{"formula": "tetragonal BaZnBiAs(114) surface", "sg": "I4/mmm, tetragonal", "xc": "r²SCAN+rVV10", "work function [eV]": 3.22}
{"formula": "KCdGeAs2", "sg": "P-1", "xc": "DFT-r2SCAN", "electronic permittivity by r2SCAN": 8.84}